Calculated properties

Cu2WSe4 (space group P-42m) was studied in r²SCAN+rVV10, where its formation energy relative to the convex hull equals 14 meV atom⁻¹, its energy of cohesion equals 4.28 eV per atom, its crystal density equals 6.22 g/cm3 and its formation energy with SOC equals -0.350 eV per atom.
Within r²SCAN+U, Cu3Co(OH)6Cl2 (space group C2/m) is found to have a formation energy relative to the convex hull of 0.0 meV atom⁻¹ and a crystal density of 3.70 g/cm3.
Y3TaO7 (space group P-1) was studied in r2SCAN, where its formation energy relative to the convex hull equals 0.0 meV atom⁻¹, its energy of cohesion equals 7.37 eV per atom, its crystal density equals 6.37 g/cm3 and its formation energy with SOC equals -3.716 eV per atom.
PrYNBr3 (space group C2/m) was studied in r²SCAN+rVV10 (remark: 4f levels left out), where its formation energy relative to the convex hull equals 31 meV atom⁻¹ and its crystal density equals 4.94 g/cm3.
TaSbF10 (space group P-1) was studied in r²SCAN+rVV10, where its formation energy relative to the convex hull equals 2 meV atom⁻¹, its energy of cohesion equals 4.63 eV per atom, its crystal density equals 4.79 g/cm3 and its formation energy with SOC equals -2.958 eV per atom.
Within r²SCAN+U, Ba2CdNpO6 (space group P2_1/c) is found to have a formation energy relative to the convex hull of 0.0 meV atom⁻¹ and a crystal density of 7.52 g/cm3.
C6H8N2 (space group P2_1/c) was studied in r²SCAN+rVV10, where its formation energy relative to the convex hull equals 165 meV atom⁻¹, its energy of cohesion equals 4.72 eV per atom and its crystal density equals 1.33 g/cm3.
Within r²SCAN+rVV10, Na2LaHoTe4 (space group P2/m) (remark: 4f levels left out) is found to have a formation energy relative to the convex hull of 9 meV atom⁻¹, a crystal density of 5.51 g/cm3 and a formation energy with SOC of -1.581 eV per atom.
GdHIBr (space group P6_3mc) was studied in r²SCAN+rVV10, where its formation energy relative to the convex hull equals 5 meV atom⁻¹, its energy of cohesion equals 3.95 eV per atom, its crystal density equals 6.11 g/cm3 and its formation energy with SOC equals -1.550 eV per atom.
Cs3As2Br6Cl3 (space group P-3m1) was studied in r²SCAN+rVV10, where its formation energy relative to the convex hull equals 2 meV atom⁻¹, its energy of cohesion equals 2.88 eV per atom and its crystal density equals 4.21 g/cm3.
BaSrMgF6 (space group P-31c) was studied in r2SCAN, where its formation energy relative to the convex hull equals 112 meV atom⁻¹, its energy of cohesion equals 5.18 eV per atom and its crystal density equals 3.81 g/cm3.
Within r²SCAN+U, AgCdFeF6 (space group P42nm) is found to have a formation energy relative to the convex hull of 37 meV atom⁻¹ and a crystal density of 4.97 g/cm3.
Within r2SCAN, Dy2O2Te (space group I4/mmm) (remark: 4f levels left out) is found to have a formation energy relative to the convex hull of 8 meV atom⁻¹, a crystal density of 8.46 g/cm3 and a formation energy with SOC of -3.283 eV per atom.
Within r²SCAN+rVV10, MgSb (space group Pbca) is found to have a formation energy relative to the convex hull of 48 meV atom⁻¹, an energy of cohesion of 2.67 eV per atom, a crystal density of 4.52 g/cm3 and a formation energy with SOC of -0.362 eV per atom.
C3H4N6O (space group P21/c) was studied in r²SCAN+rVV10, where its formation energy relative to the convex hull equals 495 meV atom⁻¹, its energy of cohesion equals 4.42 eV per atom and its crystal density equals 1.75 g/cm3.
SrCuCoF6 (space group C2) was studied in r²SCAN+U, where its formation energy relative to the convex hull equals 47 meV atom⁻¹ and its crystal density equals 4.20 g/cm3.